- CH4N2S (P2_1/c), at 8 GPa: HSE06+D3 (remark: doubtful: two programs disagree under rVV10) electron effective mass 0.95 m_0
- Cs2GeClBr3 (Immm): vdW-DF-C09 electron effective mass 0.20 m_0
- Ra2MnMoO6 (Fm-3m): r2SCAN+U electron effective mass 1.60 m_0
- MgBi4O8 (P-1): r2SCAN+D3(BJ)-ATM electron effective mass 0.66 m_0
- MnNp2Cl8 (C2/m): r2SCAN+U+rVV10 electron effective mass 36.00 m_0
- Rb3Ru2Cl9 (P6_3/mmc): r2SCAN+rVV10 electron effective mass 6.80 m_0
- CuGaBr4 (P-42c): r2SCAN+rVV10 electron effective mass 0.43 m_0
- Cs2Cu3TiF12 (P2_1/c): r²SCAN electron effective mass 12.00 m_0
- TlErMgBr6 (P-31c): r2SCAN+rVV10 electron effective mass 0.90 m_0
- C15H19NO3S (P-1): r2SCAN+rVV10 electron effective mass 5.00 m_0
- C9H6O2 (P-1): r2SCAN+rVV10 electron effective mass 4.40 m_0
- SrCaV2O6 (Pmc2_1): r2SCAN+U electron effective mass 0.91 m_0
- SiCl2F3I (Cmce): rVV10 electron effective mass 1.33 m_0
- AuAlS2 (C2/c): r2SCAN+rVV10 electron effective mass 0.81 m_0
- InGa5P2As4 (Pm), +2.4% (001) biaxial strain: r²SCAN electron effective mass 0.05 m_0
- TiRuO3 (P2_1/m): r²SCAN (remark: doubtful) electron effective mass 1.33 m_0
- PtSnSe (Pca2_1): mBJ electron effective mass 0.17 m_0
- BaCo2Sn2O7 (C2/m): r2SCAN+U electron effective mass 0.30 m_0
- Na4SnO4 (P-1): r²SCAN electron effective mass 0.42 m_0
- Bi2CdF12 (P-1): r2SCAN+rVV10 electron effective mass 0.83 m_0
- CsRb4I2Cl3 (Immm): r²SCAN electron effective mass 0.41 m_0
- Hf2Pd2InSb (I-42d): r²SCAN electron effective mass 0.55 m_0
- Na2TiPoO6 (R3): r²SCAN electron effective mass 0.76 m_0
- Ca2LaAuSe4 (Cmmm): r²SCAN electron effective mass 0.26 m_0